First-principles data

We ran r2SCAN+rVV10 on HfMn2Se6 (space group C2/m, No. 12) (evaluated at temperature T = 600 K) and found that its median group speed of heat-carrying modes in the direction of best heat conduction is 1.7 km s⁻¹ and its median phonon scattering time for heat-carrying modes in the direction of best heat conduction is 8.1 ps.
We ran r2SCAN+rVV10 on PbTe3 (space group Im-3m, No. 229) and found that its R at λ = 450 nm is 77 %, its R at λ = 550 nm is 74 %, its R at λ = 633 nm is 60 % and its R at λ = 650 nm is 56 %.
We ran N12 on ordered Ba0.5Sr0.25Ca0.25Se0.75S0.25 (space group C2/m, No. 12) (ordered, space group C2/m, 50% unlike pairs) (remark: doubtful: it includes the strain energy of another functional's geometry) and found that its energy difference ΔE with respect to the Pm ordered configuration is 9.536 meV atom⁻¹.
When the Sn_Bi defect in sillenite Bi12O20Si (at the chemical potential limit most favorable to the defect) is calculated with r2SCAN with HSE06 band edges, the ΔEf(q = 0) with the Fermi energy at the VBM is 1.89 eV and the ΔEf(q = -1) with the Fermi energy at the VBM is 3.61 eV.
We ran vdW-DF-cx on GeSb4Se7 (space group P-3m1, No. 164) and found that its atomic volume is 25.7 Å3/atom.
When As3CV5 (space group P63/mcm, No. 193) is calculated with r2SCAN, the average QTAIM charge of V is 1.09 e, the average QTAIM charge of C is -1.60 e and the average QTAIM charge of As is -1.28 e.
When K2NaO4Pa (space group P2/m, No. 10) is calculated with r2SCAN, the computed smallest direct band-gap energy Eg,dir is 3.48 eV and the computed E_gap with SO coupling is 3.29 eV.
When NiPb2 (space group P42/mnm, No. 136) is calculated with r2SCAN, the hyperbolic window width ΔE is 0.00 eV, the chroma in the L*a*b* color space is 2, the L* value is 84, the a* value is -1, the b* value is -1 and the smallest principal value of ħω_p is 5.15 eV.